DFT results

Calculations on PuHfO3 in Pnma with DFT-r2SCAN yield an energy above hull of 99 meV/atom, a cohesive energy of 7.02 eV/atom, a density of 11.6 g/cm³ and a formation energy with spin-orbit coupling of -3.341 eV/atom.
Calculations on Li3Mg5GeSb3 in R3m with DFT-r2SCAN yield an energy above hull of 15 meV/atom, a cohesive energy of 2.67 eV/atom, a density of 3.41 g/cm³ and a formation energy with spin-orbit coupling of -0.599 eV/atom.
With DFT-r2SCAN, we obtain for Ba2GaNbO6 in R-3m an energy above hull of 45 meV/atom, a cohesive energy of 5.94 eV/atom and a density of 6.41 g/cm³.
With r2SCAN+rVV10, we obtain for KAuZrTe3 in P2_1/m an energy above hull of 0.0 meV/atom, a cohesive energy of 3.96 eV/atom, a density of 6.53 g/cm³ and a formation energy with spin-orbit coupling of -0.912 eV/atom.
Calculations on Rb2TlVCl6 in P2_1/m with r2SCAN+U+rVV10 yield an energy above hull of 32 meV/atom, a density of 3.60 g/cm³ and a formation energy with spin-orbit coupling of -1.732 eV/atom.
With r2SCAN+rVV10, we obtain for Cs2Ag2NpSe4 in C2/m an energy above hull of 0.0 meV/atom, a cohesive energy of 3.83 eV/atom, a density of 6.48 g/cm³ and a formation energy with spin-orbit coupling of -1.195 eV/atom.
Calculations on C8H18O4S4 in C2/c with r2SCAN+rVV10 yield an energy above hull of 127 meV/atom, a cohesive energy of 4.09 eV/atom and a density of 1.54 g/cm³.
With r2SCAN+rVV10, we obtain for SrY2Se4 in Pnma an energy above hull of 0.0 meV/atom, a cohesive energy of 5.34 eV/atom and a density of 5.01 g/cm³. Experimentally, it has a density of 5 g/cm³ (CaFe2O4 type, X-ray density).
Calculations on Cs8Ga5H15 in Fd-3 with DFT-r2SCAN yield an energy above hull of 0.0 meV/atom, a cohesive energy of 2.26 eV/atom and a density of 3.68 g/cm³.
With DFT-r2SCAN, we obtain for BaAg2CuV2O8 in P-1 an energy above hull of 13 meV/atom, a cohesive energy of 5.11 eV/atom and a density of 5.62 g/cm³.
With r2SCAN+rVV10, we obtain for C16H10CuN12 in P-1 an energy above hull of 301 meV/atom, a cohesive energy of 5.19 eV/atom and a density of 1.77 g/cm³.
With r2SCAN+rVV10, we obtain for NaCuBr4 in P2_1/c an energy above hull of 64 meV/atom, a cohesive energy of 2.61 eV/atom and a density of 4.21 g/cm³.
With DFT-r2SCAN, we obtain for LiScOSe in I-4m2 an energy above hull of 89 meV/atom, a cohesive energy of 5.23 eV/atom and a density of 3.72 g/cm³.
With r2SCAN+U, we obtain for LiMnF4·H2O in Pnma an energy above hull of 0.0 meV/atom and a density of 2.93 g/cm³.
Calculations on KCrAlH6 in P-6m2 with DFT-r2SCAN yield an energy above hull of 27 meV/atom, a cohesive energy of 2.60 eV/atom and a density of 2.12 g/cm³.
Calculations on CsAm(SO4)2 in P-3 with DFT-r2SCAN yield an energy above hull of 0.0 meV/atom, a cohesive energy of 4.74 eV/atom, a density of 4.26 g/cm³ and a formation energy with spin-orbit coupling of -2.112 eV/atom.
With DFT-r2SCAN, we obtain for K2Bi(IO3)5 in Aem2 an energy above hull of 0.0 meV/atom, a cohesive energy of 3.03 eV/atom, a density of 4.92 g/cm³ and a formation energy with spin-orbit coupling of -0.697 eV/atom.
Calculations on NaSCN·2H2O in C2/c with r2SCAN+rVV10 yield an energy above hull of 89 meV/atom, a cohesive energy of 4.00 eV/atom and a density of 1.63 g/cm³.
Calculations on Hg3BeTe4 in P-43m with r2SCAN+rVV10 yield an energy above hull of 28 meV/atom, a cohesive energy of 2.22 eV/atom, a density of 7.46 g/cm³ and a formation energy with spin-orbit coupling of -0.219 eV/atom.
With r2SCAN+U, we obtain for CsK2PuF6 in R3 an energy above hull of 49 meV/atom and a density of 4.24 g/cm³.
Calculations on K17Fe5O16 in Cm with r2SCAN+U yield an energy above hull of 0.0 meV/atom and a density of 2.84 g/cm³.
Calculations on Cs2PoSe in Pnma with r2SCAN+rVV10 yield an energy above hull of 0.0 meV/atom, a cohesive energy of 2.79 eV/atom, a density of 5.29 g/cm³ and a formation energy with spin-orbit coupling of -1.092 eV/atom.
With DFT-r2SCAN, we obtain for K3Ca2NpO6 in C2/m an energy above hull of 0.0 meV/atom, a cohesive energy of 5.09 eV/atom, a density of 4.58 g/cm³ and a formation energy with spin-orbit coupling of -2.757 eV/atom.
Calculations on Rb2ZnMnCl6 in Fm-3m with r2SCAN+U+rVV10 yield an energy above hull of 15 meV/atom and a density of 3.42 g/cm³.